Calculated properties

- tetragonal Ni5TiO2F10 [P-421m]: r2SCAN+U transport spin polarization for the optimal current direction 0.0 %, maximum altermagnetic splitting ΔE_max 0.00 eV, average altermagnetic (AM) splitting of opposite-spin bands 0.000 eV, stabilization energy of the best altermagnetic state over the best non-altermagnetic state -4.8 meV per magnetic atom
- hexagonal FeRh3 [P63/mmc]: r2SCAN E_f -0.10 eV/atom
- tetragonal Ti2VC3 [I4/mmm]: PET-MAD-S 1.6 (machine-learned potential) K0 239 GPa
- monoclinic MnCrS2 [P2]: r2SCAN maximum atomic magnetic moment μ_max 4.22 μ_B, μ_0M_s 0.27 T, unsigned degree of spin polarisation at EF 100 %, FM stabilisation energy against the most favourable competing order -154 meV per magnetic atom